Simulation summary

Within r2SCAN, Ti5Ga2Sb in I4/mcm is found to have a Vzz at the Ga nucleus of -5.02 ×10²¹ V/m², a (Vxx − Vyy)/Vzz at the Ga site of 0.47, a magnitude of the Ga quadrupole coupling constant of 20.7 MHz, a max. NQR freq. (Ga) of 10.7 MHz, a Vzz at the Sb nucleus of 3.81 ×10²¹ V/m² and a (Vxx − Vyy)/Vzz at the Sb site of 0.17.
Within r2SCAN, the silver zinc manganese selenide AgZn2MnSe4 in No. 121 is found to have a Vzz at the Ag nucleus of -0.46 ×10²¹ V/m², a (Vxx − Vyy)/Vzz at the Ag site of 0.00, a Vzz at the Zn nucleus of 0.20 ×10²¹ V/m², a (Vxx − Vyy)/Vzz at the Zn site of 0.00, a magnitude of the Zn quadrupole coupling constant of 0.604 MHz and a max. NQR freq. (Zn) of 0.181 MHz.
Within r2SCAN, the Mg-Pd-Au compound Mg2PdAu6 in No. 12 is found to have a Vzz at the Mg nucleus of -0.29 ×10²¹ V/m², a (Vxx − Vyy)/Vzz at the Mg site of 0.62, a magnitude of the Mg quadrupole coupling constant of 1.41 MHz, a max. NQR freq. (Mg) of 0.398 MHz, a Vzz at the Pd nucleus of -5.53 ×10²¹ V/m² and a (Vxx − Vyy)/Vzz at the Pd site of 0.41.
Within r2SCAN, La2Ru2Al in Cmce is found to have a Vzz at the La nucleus of -12.5 ×10²¹ V/m², a (Vxx − Vyy)/Vzz at the La site of 0.39, a magnitude of the La quadrupole coupling constant of 62.1 MHz, a max. NQR freq. (La) of 13.1 MHz, a Vzz at the Ru nucleus of -16.2 ×10²¹ V/m² and a (Vxx − Vyy)/Vzz at the Ru site of 0.55.
Within r2SCAN, the Np-Mg-Pd compound NpMgPd6 in No. 123 is found to have a Vzz at the Mg nucleus of -0.07 ×10²¹ V/m², a (Vxx − Vyy)/Vzz at the Mg site of 0.21, a magnitude of the Mg quadrupole coupling constant of 0.360 MHz and a max. NQR freq. (Mg) of 0.107 MHz.
Within r2SCAN, the Nb-Pt-Ag compound Nb2Pt9Ag in No. 123 is found to have a Vzz at the Nb nucleus of -0.05 ×10²¹ V/m², a (Vxx − Vyy)/Vzz at the Nb site of 0.00, a magnitude of the Nb quadrupole coupling constant of 0.387 MHz, a max. NQR freq. (Nb) of 0.064 MHz, a Vzz at the Ag nucleus of 3.78 ×10²¹ V/m² and a (Vxx − Vyy)/Vzz at the Ag site of 0.00.
Gd3CuSiS7 in No. 173 was studied in r2SCAN, where its Vzz at the Gd nucleus equals -10.5 ×10²¹ V/m², its (Vxx − Vyy)/Vzz at the Gd site equals 0.84, its magnitude of the Gd quadrupole coupling constant equals 323 MHz, its max. NQR freq. (Gd) equals 180 MHz, its Vzz at the Cu nucleus equals 8.76 ×10²¹ V/m² and its (Vxx − Vyy)/Vzz at the Cu site equals 0.00.
the Zr-Pd-Pt-Au compound ZrPdPtAu in No. 119 was studied in r2SCAN, where its Vzz at the Zr nucleus equals -2.44 ×10²¹ V/m², its (Vxx − Vyy)/Vzz at the Zr site equals 0.00, its magnitude of the Zr quadrupole coupling constant equals 10.4 MHz, its max. NQR freq. (Zr) equals 3.11 MHz, its Vzz at the Pd nucleus equals 2.01 ×10²¹ V/m² and its (Vxx − Vyy)/Vzz at the Pd site equals 0.00.
Within r2SCAN, the palladium gold telluride Pd8Au2Te in No. 12 is found to have a Vzz at the Te nucleus of -5.17 ×10²¹ V/m² and a (Vxx − Vyy)/Vzz at the Te site of 0.71.
Pb2(C2O4)Cl2 in No. 12 was studied in r2SCAN, where its Vzz at the Pb nucleus equals -15.3 ×10²¹ V/m², its (Vxx − Vyy)/Vzz at the Pb site equals 0.46, its Vzz at the C nucleus equals 3.79 ×10²¹ V/m², its (Vxx − Vyy)/Vzz at the C site equals 0.30, its Vzz at the O nucleus equals -12.1 ×10²¹ V/m² and its (Vxx − Vyy)/Vzz at the O site equals 0.55.
Within r2SCAN, the La-Pt-Sn compound LaPt4Sn2 in No. 140 is found to have a Vzz at the La nucleus of 21.9 ×10²¹ V/m², a (Vxx − Vyy)/Vzz at the La site of 0.00, a magnitude of the La quadrupole coupling constant of 109 MHz, a max. NQR freq. (La) of 23.3 MHz, a Vzz at the Sn nucleus of -9.61 ×10²¹ V/m² and a (Vxx − Vyy)/Vzz at the Sn site of 0.88.
the U-V-Al compound UV2Al20 in No. 227 was studied in r2SCAN, where its Vzz at the U nucleus equals 0.00 ×10²¹ V/m², its Vzz at the V nucleus equals -2.88 ×10²¹ V/m², its (Vxx − Vyy)/Vzz at the V site equals 0.00, its magnitude of the V quadrupole coupling constant equals 3.62 MHz and its max. NQR freq. (V) equals 0.775 MHz.
Within r2SCAN, the Pd-Ag compound Pd2Ag5 in No. 15 is found to have a Vzz at the Pd nucleus of -0.87 ×10²¹ V/m², a (Vxx − Vyy)/Vzz at the Pd site of 0.94, a magnitude of the Pd quadrupole coupling constant of 13.9 MHz and a max. NQR freq. (Pd) of 3.71 MHz.
the Sc-Zr-Ru compound ScZr4Ru5 in No. 123 was studied in r2SCAN, where its Vzz at the Sc nucleus equals -0.09 ×10²¹ V/m², its (Vxx − Vyy)/Vzz at the Sc site equals 0.00, its magnitude of the Sc quadrupole coupling constant equals 0.468 MHz and its max. NQR freq. (Sc) equals 0.100 MHz.
Within r2SCAN, the Sc-Mg-Rh-In compound Sc5Mg2Rh2In in No. 127 is found to have a Vzz at the Mg nucleus of 0.60 ×10²¹ V/m², a (Vxx − Vyy)/Vzz at the Mg site of 0.90, a magnitude of the Mg quadrupole coupling constant of 2.89 MHz, a max. NQR freq. (Mg) of 0.777 MHz, a Vzz at the Rh nucleus of 9.01 ×10²¹ V/m² and a (Vxx − Vyy)/Vzz at the Rh site of 0.49.
Within r2SCAN, the Ta-Pd-Ga compound TaPd6Ga in No. 123 is found to have a Vzz at the Ta nucleus of 1.41 ×10²¹ V/m², a (Vxx − Vyy)/Vzz at the Ta site of 0.00, a magnitude of the Ta quadrupole coupling constant of 108 MHz, a max. NQR freq. (Ta) of 23.1 MHz, a Vzz at the Ga nucleus of 0.43 ×10²¹ V/m² and a (Vxx − Vyy)/Vzz at the Ga site of 0.00.
the Ta-Ni-Sn compound TaNi6Sn in No. 123 was studied in r2SCAN, where its Vzz at the Ta nucleus equals 2.56 ×10²¹ V/m², its (Vxx − Vyy)/Vzz at the Ta site equals 0.00, its magnitude of the Ta quadrupole coupling constant equals 196 MHz, its max. NQR freq. (Ta) equals 42.0 MHz, its Vzz at the Sn nucleus equals 1.64 ×10²¹ V/m² and its (Vxx − Vyy)/Vzz at the Sn site equals 0.00.
Within r2SCAN, TiNb5Rh6 in Immm is found to have a Vzz at the Ti nucleus of -1.70 ×10²¹ V/m², a (Vxx − Vyy)/Vzz at the Ti site of 0.48, a magnitude of the Ti quadrupole coupling constant of 10.2 MHz and a max. NQR freq. (Ti) of 2.13 MHz.
Within r2SCAN+rVV10, C6H16I4N2Pb in P21/c is found to have a Vzz at the N nucleus of 1.67 ×10²¹ V/m², a (Vxx − Vyy)/Vzz at the N site of 0.30, a magnitude of the N quadrupole coupling constant of 0.825 MHz, a max. NQR freq. (N) of 0.680 MHz, a Vzz at the Pb nucleus of -12.5 ×10²¹ V/m² and a (Vxx − Vyy)/Vzz at the Pb site of 0.28.
Within r2SCAN+U, the strontium chromium tantalum oxide Sr4CrTa3O12 in No. 229 is found to have a Vzz at the Sr nucleus of -2.08 ×10²¹ V/m², a (Vxx − Vyy)/Vzz at the Sr site of 0.00, a magnitude of the Sr quadrupole coupling constant of 15.4 MHz, a max. NQR freq. (Sr) of 2.56 MHz, a Vzz at the Cr nucleus of 0.00 ×10²¹ V/m² and a Vzz at the Ta nucleus of -1.78 ×10²¹ V/m².
Within r2SCAN, the V-Cr-Ru compound V4CrRu5 in No. 123 is found to have a Vzz at the Cr nucleus of 0.07 ×10²¹ V/m², a (Vxx − Vyy)/Vzz at the Cr site of 0.00, a magnitude of the Cr quadrupole coupling constant of 0.272 MHz and a max. NQR freq. (Cr) of 0.136 MHz.
Within r2SCAN, the Ca-Mg-Al compound CaMg8Al4 in No. 139 is found to have a Vzz at the Ca nucleus of -0.86 ×10²¹ V/m², a (Vxx − Vyy)/Vzz at the Ca site of 0.00, a magnitude of the Ca quadrupole coupling constant of 0.848 MHz, a max. NQR freq. (Ca) of 0.182 MHz, a Vzz at the Al nucleus of 0.63 ×10²¹ V/m² and a (Vxx − Vyy)/Vzz at the Al site of 0.79.
Ba3Sr3As2P4 in No. 189 was studied in r2SCAN+rVV10, where its Vzz at the Ba nucleus equals -6.03 ×10²¹ V/m², its (Vxx − Vyy)/Vzz at the Ba site equals 0.46, its magnitude of the Ba quadrupole coupling constant equals 34.4 MHz, its max. NQR freq. (Ba) equals 17.8 MHz, its Vzz at the Sr nucleus equals -1.93 ×10²¹ V/m² and its (Vxx − Vyy)/Vzz at the Sr site equals 0.81.
Within r2SCAN+U, the radium cerium manganese oxide RaCe2Mn2O7 in No. 139 is found to have a Vzz at the Ra nucleus of 23.6 ×10²¹ V/m², a (Vxx − Vyy)/Vzz at the Ra site of 0.00, a Vzz at the Mn nucleus of 1.29 ×10²¹ V/m², a (Vxx − Vyy)/Vzz at the Mn site of 0.08, a magnitude of the Mn quadrupole coupling constant of 10.3 MHz and a max. NQR freq. (Mn) of 3.07 MHz.